DFT results

rhombohedral CsCu3O2 (No. 166)
functional: r²SCAN+U+rVV10
calculated density: 5.37 g/cc

monoclinic Al5N3As2 (No. 5)
functional: HSE06 hybrid DFT
E_f: -0.87 eV per atom

NiAs-type MgSe (P63/mmc), (10-11) surface
functional: r2SCAN meta-GGA
surface formation energy: 0.66 J m-2

tetragonal LiSrMgAu2 (No. 119)
functional: r2SCAN meta-GGA
L* value: 89
redness (a*): -6
CIELAB b*: 10
chroma C*: 12

cubic BiAuF6 (No. 225)
functional: r²SCAN+rVV10
mean atomic volume: 20.1 Å^3/atom

La4B2CI5 (C2/m)
functional: r²SCAN+rVV10
La 5d electron count per atom (filled states): 2.0
La 4f electron count per atom (filled states): 0.2
centroid of the occupied La 4f PDOS (EF = 0): -2.65 eV
B 2p electron count per atom (filled states): 2.3
C 2p electron count per atom (filled states): 3.0
I 5p electron count per atom (filled states): 5.2

tetragonal Sc5Cu4Ga (No. 123)
functional: r2SCAN meta-GGA
interband imaginary permittivity ε″ at 0.5 eV: 73
interband imaginary permittivity ε″ at 0.75 eV: 23
interband imaginary permittivity ε″ at 1 eV: 15
interband imaginary permittivity ε″ at 1.25 eV: 12
interband imaginary permittivity ε″ at 1.5 eV: 12
interband imaginary permittivity ε″ at 2 eV: 11

LiNb3 (Pm-3n)
functional: r2SCAN meta-GGA
theoretical band-gap energy: 0.00 eV

In2S (P31m), electrons
functional: r²SCAN + SOC
remark: The undoped crystal's own electrons and holes change the coefficient by 10 μV/K or more up to 10²⁰ per cm³ at 300 K, up to 10²⁰ at 600 K and up to 10²¹ at 900 K, and the second set's often at heavier doping and lower temperature too. Those values, of which some even have their sign reversed, hang on the overlap, and on giving electrons and holes the same relaxation time. r2SCAN can close a real gap. HSE06 gives these bands no gap
thermopower at 600 K for a doping level of 1e+18 cm⁻³: 54 μV/K
thermopower at 600 K for a doping level of 1e+19 cm⁻³: 53 μV/K
thermopower at 600 K for a doping level of 1e+20 cm⁻³: 39 μV/K
thermopower at 600 K for a doping level of 1e+21 cm⁻³: -69 μV/K

monoclinic Ho2Cr2C3 (No. 12)
functional: r2SCAN meta-GGA
remark: 4f moments left out
slope of ln(magnetic moment) vs. ln(volume): 4.71
modulus of hydrostatic compression: 160 GPa

ScBC (Immm)
functional: r2SCAN meta-GGA
ħω_p (intraband, unscreened): 3.89 eV
lowest principal unscreened plasma frequency: 3.53 eV
position of the lowest plasmon resonance: 21.95 eV
−Re(ε)/Im(ε) at a wavelength of 633 nm: 0.12
opaque-surface solar absorptance α_sol: 42 %
luminous transmittance of a 10 nm thick film: 26 %

bcc chromium
functional: r2SCAN meta-GGA
calculated density: 6.65 g/cc
energy above the convex hull of competing phases: 0 meV atom⁻¹
cohesive energy Ec: 3.49 eV per atom
electronic density of states at the Fermi level N(EF): 0.10 per eV per atom
expt.: density 7.2 g/cm³ (bcc), cohesive energy 397 kJ/mol (atomization energy)

GaCl2F (P63/m)
functional: optB86b-vdW
magnetic moment per atom: 0.00 μB/atom

hexagonal ScRhTe (No. 186)
functional: r2SCAN meta-GGA
mean atomic volume: 20.1 Å^3/atom

pyrochlore Mn2In2O7
functional: r²SCAN+U
K/G: 1.99
speed of longitudinal sound waves: 7.49 km s⁻¹
transverse elastic wave velocity vt: 4.11 km s⁻¹
average speed of sound: 4.58 km s⁻¹
T_Debye: 623 K
κ_min: 1.8 W m-1 K-1

trigonal CaMgCo2Ge2 (No. 164)
functional: r2SCAN meta-GGA
absolute value of the nuclear quadrupole coupling constant of magnesium: 7.97 MHz
frequency of the uppermost Mg NQR line: 2.37 MHz
cobalt electric field gradient (Vzz): 3.59 ×10²¹ V/m²
EFG asymmetry parameter η at the Co site: 0.43
absolute value of the nuclear quadrupole coupling constant of cobalt: 36.5 MHz
frequency of the uppermost Co NQR line: 7.67 MHz